First-principles data

- Sc₂S₃ [C2/m]: r2SCAN pressure dependence ∂ν_i/∂P of the highest-frequency vibration 3.8 cm-1/GPa, Grüneisen parameter γ_i of the highest-wavenumber mode 0.65, minimum of −∂ln ω_i/∂ln V over modes with ω_i ≥ 50 cm-1 0.54, elastic bulk modulus 61 GPa
- Heusler Pd₂MnSb [Fm3̄m]: r2SCAN pressure dependence ∂ν_i/∂P of the highest-frequency vibration 3.1 cm-1/GPa, Grüneisen parameter γ_i of the highest-wavenumber mode 2.50, minimum of −∂ln ω_i/∂ln V over modes with ω_i ≥ 50 cm-1 2.5, elastic bulk modulus 132 GPa
- Sr2TiSnO6 [C2/m]: r2SCAN pressure dependence ∂ν_i/∂P of the highest-frequency vibration 6.6 cm-1/GPa, Grüneisen parameter γ_i of the highest-wavenumber mode 1.44, minimum of −∂ln ω_i/∂ln V over modes with ω_i ≥ 50 cm-1 0.72, elastic bulk modulus 174 GPa